LaGa₄ (#74); r2SCAN; ΔE_hull: 82 meV atom⁻¹; E_coh: 3.53 eV atom⁻¹; electronic DOS g(EF): 0.42 per eV per atom; band value of the electronic specific heat coefficient: 4.90 mJ/(mol K²); mass density: 6.73 g cm⁻³
LaWON₂ (#14); r2SCAN; ΔE_hull: 0.0 meV atom⁻¹; E_coh: 6.71 eV atom⁻¹; electronic DOS g(EF): 0.13 per eV per atom; band value of the electronic specific heat coefficient: 1.55 mJ/(mol K²); mass density: 9.57 g cm⁻³; formation energy per atom including spin-orbit coupling: -1.832 eV atom⁻¹
V2CrIr5 (Pbam); r2SCAN; ΔE_hull: 19 meV atom⁻¹; E_coh: 6.53 eV atom⁻¹; electronic DOS g(EF): 0.43 per eV per atom; band value of the electronic specific heat coefficient: 8.16 mJ/(mol K²); mass density: 16.81 g cm⁻³; formation energy per atom including spin-orbit coupling: -0.473 eV atom⁻¹
LaNiOs (#74); r2SCAN; ΔE_hull: 0.0 meV atom⁻¹; E_coh: 5.77 eV atom⁻¹; electronic DOS g(EF): 0.66 per eV per atom; band value of the electronic specific heat coefficient: 4.65 mJ/(mol K²); mass density: 12 g cm⁻³; formation energy per atom including spin-orbit coupling: -0.200 eV atom⁻¹